Calculated properties

1. TaAgGa (space group P4/nmm): r2SCAN cell volume V (Z = 2) 102.7 Å³
2. LuCuTe2 (space group P3m1): r2SCAN+D4 volume of the unit cell 108.0 Å³, number of formula units Z 1
3. PtAu₂In (space group #119): LDA cell volume V (8 atoms) 134.4 Å³, volume per atom 16.80 Å³
4. monoclinic tungsten diphosphide: r2SCAN unit cell volume 176.5 Å³, number of formula units Z 4, volume per atom 14.71 Å³